Computed values

Compound; Symmetry; Theory; Result
MoIr2Si3; Pmc21; DFT (r2SCAN); "Vzz at the Mo nucleus -1.88 ×10²¹ V/m²; modulus of the molybdenum nuclear quadrupole coupling e²Qq/h 1.00 MHz; highest-frequency Mo NQR line 0.272 MHz"
CsP₂IO₈; #12; DFT (r2SCAN); "Vzz at the Cs nucleus -5.80 ×10²¹ V/m²; quadrupole asymmetry parameter for cesium 0.54; modulus of the cesium nuclear quadrupole coupling e²Qq/h 0.481 MHz; highest-frequency Cs NQR line 0.100 MHz; Vzz at the P nucleus -5.36 ×10²¹ V/m²; quadrupole asymmetry parameter for phosphorus 0.09"
LaRuGeO; #129; r2SCAN+rVV10; "Vzz at the O nucleus 0.10 ×10²¹ V/m²; quadrupole asymmetry parameter for oxygen 0.00; modulus of the oxygen nuclear quadrupole coupling e²Qq/h 0.062 MHz; highest-frequency O NQR line 0.019 MHz"
Cs₂Cu₃VF₁₂; #8; r2SCAN+U; "Vzz at the V nucleus 10.5 ×10²¹ V/m²; quadrupole asymmetry parameter for vanadium 0.45; modulus of the vanadium nuclear quadrupole coupling e²Qq/h 13.1 MHz; highest-frequency V NQR line 2.76 MHz"
C₅H₉ClI₅N₅O; #2; r2SCAN+rVV10; "Vzz at the O nucleus -13.6 ×10²¹ V/m²; quadrupole asymmetry parameter for oxygen 0.83; modulus of the oxygen nuclear quadrupole coupling e²Qq/h 8.45 MHz; highest-frequency O NQR line 2.30 MHz; Vzz at the Cl nucleus 2.69 ×10²¹ V/m²; quadrupole asymmetry parameter for chlorine 0.33"
MgCo₂Al₉; #191; DFT (r2SCAN); "Vzz at the Mg nucleus -0.13 ×10²¹ V/m²; quadrupole asymmetry parameter for magnesium 0.00; modulus of the magnesium nuclear quadrupole coupling e²Qq/h 0.621 MHz; highest-frequency Mg NQR line 0.186 MHz; Vzz at the Co nucleus 0.62 ×10²¹ V/m²; quadrupole asymmetry parameter for cobalt 0.00"
C₇H₇ClN₂S; #2; r2SCAN+rVV10; "Vzz at the S nucleus 21.4 ×10²¹ V/m²; quadrupole asymmetry parameter for sulfur 0.42; modulus of the sulfur nuclear quadrupole coupling e²Qq/h 36.0 MHz; highest-frequency S NQR line 18.5 MHz; Vzz at the Cl nucleus 34.6 ×10²¹ V/m²; quadrupole asymmetry parameter for chlorine 0.10"
Rh5Zn2GeB2; P4/mbm; DFT (r2SCAN); "Vzz at the Zn nucleus 2.45 ×10²¹ V/m²; quadrupole asymmetry parameter for zinc 0.67; modulus of the zinc nuclear quadrupole coupling e²Qq/h 7.22 MHz; highest-frequency Zn NQR line 2.02 MHz; Vzz at the Ge nucleus 9.29 ×10²¹ V/m²; quadrupole asymmetry parameter for germanium 0.00"
Ba₂AuGeSi₂; #69; DFT (r2SCAN); "Vzz at the Ge nucleus -5.09 ×10²¹ V/m²; quadrupole asymmetry parameter for germanium 0.88; modulus of the germanium nuclear quadrupole coupling e²Qq/h 24.1 MHz; highest-frequency Ge NQR line 3.76 MHz; Vzz at the Si nucleus 2.01 ×10²¹ V/m²"
DyPN₂; #59; DFT (r2SCAN); "Vzz at the P nucleus 14.7 ×10²¹ V/m²; quadrupole asymmetry parameter for phosphorus 0.63; Vzz at the N nucleus -3.47 ×10²¹ V/m²; quadrupole asymmetry parameter for nitrogen 0.81; modulus of the nitrogen nuclear quadrupole coupling e²Qq/h 1.71 MHz; highest-frequency N NQR line 1.63 MHz"
V3CrPt12; P4/mmm; DFT (r2SCAN); "Vzz at the Cr nucleus -1.09 ×10²¹ V/m²; quadrupole asymmetry parameter for chromium 0.00; modulus of the chromium nuclear quadrupole coupling e²Qq/h 3.95 MHz; highest-frequency Cr NQR line 1.98 MHz"
La₂BiSe; #166; r2SCAN+rVV10; "Vzz at the La nucleus 1.08 ×10²¹ V/m²; quadrupole asymmetry parameter for lanthanum 0.00; modulus of the lanthanum nuclear quadrupole coupling e²Qq/h 5.40 MHz; highest-frequency La NQR line 1.16 MHz; Vzz at the Bi nucleus 3.39 ×10²¹ V/m²; quadrupole asymmetry parameter for bismuth 0.00"
WMn4Al3; P4/mmm; DFT (r2SCAN); "Vzz at the W nucleus 5.36 ×10²¹ V/m²; quadrupole asymmetry parameter for tungsten 0.00"
YScHf; #63; DFT (r2SCAN); "Vzz at the Hf nucleus 12.1 ×10²¹ V/m²; quadrupole asymmetry parameter for hafnium 0.75; modulus of the hafnium nuclear quadrupole coupling e²Qq/h 987 MHz; highest-frequency Hf NQR line 199 MHz"
LaAg₂Zn₂; #139; DFT (r2SCAN); "Vzz at the Zn nucleus -1.09 ×10²¹ V/m²; quadrupole asymmetry parameter for zinc 0.00; modulus of the zinc nuclear quadrupole coupling e²Qq/h 3.22 MHz; highest-frequency Zn NQR line 0.966 MHz"
Ba₂Mg₃Ga₂; #12; DFT (r2SCAN); "Vzz at the Ba nucleus 11.7 ×10²¹ V/m²; quadrupole asymmetry parameter for barium 0.65; modulus of the barium nuclear quadrupole coupling e²Qq/h 66.9 MHz; highest-frequency Ba NQR line 35.7 MHz; Vzz at the Ga nucleus 3.80 ×10²¹ V/m²; quadrupole asymmetry parameter for gallium 0.10"
Ti2PdAu6; C2/m; DFT (r2SCAN); "Vzz at the Ti nucleus 1.08 ×10²¹ V/m²; quadrupole asymmetry parameter for titanium 0.87; modulus of the titanium nuclear quadrupole coupling e²Qq/h 6.45 MHz; highest-frequency Ti NQR line 1.27 MHz; Vzz at the Pd nucleus -6.73 ×10²¹ V/m²; quadrupole asymmetry parameter for palladium 0.21"
Fr₂PdBr₅; #123; r2SCAN+rVV10; "Vzz at the Fr nucleus 17.0 ×10²¹ V/m²; quadrupole asymmetry parameter for francium 0.12"
Sr₂Ni₄Ga₃; #64; DFT (r2SCAN); "Vzz at the Sr nucleus 2.45 ×10²¹ V/m²; quadrupole asymmetry parameter for strontium 0.14; modulus of the strontium nuclear quadrupole coupling e²Qq/h 18.1 MHz; highest-frequency Sr NQR line 3.01 MHz"
Y₆SiAs₂S₃; #12; DFT (r2SCAN); "Vzz at the Si nucleus 0.23 ×10²¹ V/m²; quadrupole asymmetry parameter for silicon 0.38; Vzz at the As nucleus 1.75 ×10²¹ V/m²; quadrupole asymmetry parameter for arsenic 0.12; modulus of the arsenic nuclear quadrupole coupling e²Qq/h 13.1 MHz; highest-frequency As NQR line 6.59 MHz"
LaRhZnIn3; Pmma; DFT (r2SCAN); "Vzz at the La nucleus 5.92 ×10²¹ V/m²; quadrupole asymmetry parameter for lanthanum 0.95; modulus of the lanthanum nuclear quadrupole coupling e²Qq/h 29.5 MHz; highest-frequency La NQR line 5.71 MHz; Vzz at the Rh nucleus -1.35 ×10²¹ V/m²; quadrupole asymmetry parameter for rhodium 0.99"
CuPtIrS₄; #74; DFT (r2SCAN); "Vzz at the Cu nucleus -0.23 ×10²¹ V/m²; modulus of the copper nuclear quadrupole coupling e²Qq/h 1.24 MHz; highest-frequency Cu NQR line 0.664 MHz"
K₈Au₂OSe; #65; DFT (r2SCAN); "Vzz at the O nucleus 0.93 ×10²¹ V/m²; quadrupole asymmetry parameter for oxygen 0.12; modulus of the oxygen nuclear quadrupole coupling e²Qq/h 0.578 MHz; highest-frequency O NQR line 0.173 MHz; Vzz at the Se nucleus -7.47 ×10²¹ V/m²; quadrupole asymmetry parameter for selenium 0.51"
Mn₂Pd₂Pt; #71; DFT (r2SCAN); "Vzz at the Mn nucleus -1.82 ×10²¹ V/m²; quadrupole asymmetry parameter for manganese 0.62; modulus of the manganese nuclear quadrupole coupling e²Qq/h 14.6 MHz; highest-frequency Mn NQR line 4.10 MHz; Vzz at the Pd nucleus 2.29 ×10²¹ V/m²; quadrupole asymmetry parameter for palladium 0.31"
Ca₂MgZn₃In₄; #115; DFT (r2SCAN); "Vzz at the Ca nucleus 1.13 ×10²¹ V/m²; quadrupole asymmetry parameter for calcium 0.41; modulus of the calcium nuclear quadrupole coupling e²Qq/h 1.12 MHz; highest-frequency Ca NQR line 0.235 MHz; Vzz at the Mg nucleus -0.77 ×10²¹ V/m²; quadrupole asymmetry parameter for magnesium 0.00"
Sc₃Co₂Ag; #123; DFT (r2SCAN); "Vzz at the Co nucleus 0.63 ×10²¹ V/m²; quadrupole asymmetry parameter for cobalt 0.00; modulus of the cobalt nuclear quadrupole coupling e²Qq/h 6.43 MHz; highest-frequency Co NQR line 1.38 MHz; Vzz at the Ag nucleus -6.80 ×10²¹ V/m²; quadrupole asymmetry parameter for silver 0.00"
LaMgAg2In2; P-3m1; DFT (r2SCAN); "Vzz at the La nucleus -2.78 ×10²¹ V/m²; quadrupole asymmetry parameter for lanthanum 0.00; modulus of the lanthanum nuclear quadrupole coupling e²Qq/h 13.8 MHz; highest-frequency La NQR line 2.97 MHz; Vzz at the Mg nucleus -0.24 ×10²¹ V/m²; quadrupole asymmetry parameter for magnesium 0.00"
Y₂AgIn₂; #38; DFT (r2SCAN); "Vzz at the Ag nucleus 13.5 ×10²¹ V/m²; quadrupole asymmetry parameter for silver 0.27"
Rh₄Ir₄Pt; #139; DFT (r2SCAN); "Vzz at the Rh nucleus 0.85 ×10²¹ V/m²; quadrupole asymmetry parameter for rhodium 0.50"
KSb₃O₄Cl₂; #38; DFT (r2SCAN); "Vzz at the K nucleus 1.07 ×10²¹ V/m²; quadrupole asymmetry parameter for potassium 0.61; modulus of the potassium nuclear quadrupole coupling e²Qq/h 1.56 MHz; highest-frequency K NQR line 0.826 MHz; Vzz at the O nucleus -8.42 ×10²¹ V/m²; quadrupole asymmetry parameter for oxygen 0.20"
Fe2Ir6Zn; P42/mnm; DFT (r2SCAN); "Vzz at the Fe nucleus -1.97 ×10²¹ V/m²; quadrupole asymmetry parameter for iron 0.78; Vzz at the Zn nucleus -2.07 ×10²¹ V/m²; quadrupole asymmetry parameter for zinc 0.04; modulus of the zinc nuclear quadrupole coupling e²Qq/h 6.11 MHz; highest-frequency Zn NQR line 1.83 MHz"
SrMnSi₄O₁₀; #130; r2SCAN+U; "Vzz at the Sr nucleus 0.90 ×10²¹ V/m²; quadrupole asymmetry parameter for strontium 0.00; modulus of the strontium nuclear quadrupole coupling e²Qq/h 6.62 MHz; highest-frequency Sr NQR line 1.10 MHz; Vzz at the Mn nucleus 18.6 ×10²¹ V/m²; quadrupole asymmetry parameter for manganese 0.00"